DFT results

When Sr₂SnVO₆ (P2₁/c) is calculated with r2SCAN+U, the E_hull is 49 meV per atom, the calculated density is 5.90 g/cm^3 and the E_form (SOC) is -2.726 eV/atom. We ran r²SCAN on Hf2(CN2)N2 (P-3m1) (at 300 K) and found that its lattice thermal conductivity (κl) along [100] is 3.8 W/mK, its b-direction phonon thermal conductivity kph is 3.8 W/mK and its LTC along the c-axis is 3.0 W/mK. We ran r2SCAN+rVV10 on Fr₂Ag₂ZrSe₄ (C222) and found that its Vzz at the Fr nucleus is -9.19 ×10²¹ V/m², its electric field gradient asymmetry η at the francium nucleus is 0.40, its Vzz at the Zr nucleus is -0.184 ×10²¹ V/m², its electric field gradient asymmetry η at the zirconium nucleus is 0.10, its unsigned quadrupole coupling constant (QCC) of Zr is 0.783 MHz and its highest nuclear quadrupole resonance frequency of zirconium is 0.234 MHz. We ran r2SCAN shifted to the HSE06 gap on Sr₂Re₆S₁₁ (R-3c) and found that its theoretical absorption onset relative to the band gap is 0.15 eV, its photon energy at which the direct absorption coefficient reaches 10 μm⁻¹ is 2.66 eV, its direct absorption coefficient at 589 nm is 0.00 per μm and its η_max of an ideal 0.5 μm thick solar cell (direct transitions only) is 15.8 %.